r2SCAN+U+rVV10 predicts that Cl6IMoSe6 in P-1, No. 2 has a cell volume of 383.2 Å³, a number of formula units Z of 1 and a volume per atom of 27.37 Å³.
PET-MAD-S 1.6 (machine-learned potential) gives ordered HgS0.5Te0.5 in P3m1, No. 156 a cell volume (12 atoms) of 368.0 Å³.
PBEsol gives Ni5Rh4 in I4/mmm, No. 139 a cell volume of 214.7 Å³ and a number of atoms in the cell of 18.
r²SCAN gives Ag2LaMg in R-3m, No. 166 a cell volume (hexagonal axes, 12 atoms) of 288.6 Å³.
r²SCAN gives HgCdO2 in C2/m a cell volume (8 atoms) of 129.0 Å³.
r²SCAN gives Ag3AuIn2 in Cmmm a cell volume (12 atoms) of 227.9 Å³.
r²SCAN predicts that LiPSe2 in C2/m, No. 12 has a cell volume (Z = 4) of 348.8 Å³.
r²SCAN gives BIr2Y in P6_222, No. 180 a cell volume (12 atoms) of 188.2 Å³.
r²SCAN predicts that Hg3STe2 in Cmc2_1, No. 36 has a cell volume of 769.3 Å³ and a number of atoms in the cell of 24.
r²SCAN predicts that AlCa2FeO3P in P4/nmm, No. 129 has a cell volume (Z = 2) of 204.5 Å³ and a volume per atom of 12.78 Å³.
HSE06+D3 gives CdGa2P4Sn in I-4, No. 82 a cell volume of 350.4 Å³ and a number of atoms in the cell of 16.
PBE predicts that Al6CoEu2 in Fm-3m, No. 225 has a cell volume (Z = 4) of 684.4 Å³ and a volume per atom of 19.01 Å³.